Simulation summary

* Mn1 Ni1 Rh2 in No. 123: r²SCAN mean Bader basin volume (Mn) 9.7 Å³, mean Bader basin volume (Ni) 11.1 Å³, mean Bader basin volume (Rh) 15.4 Å³
* Cu1 Pd2 V1 in No. 123: PBEsol lowest optical phonon at the zone centre (negative if imaginary) 108.8 cm⁻¹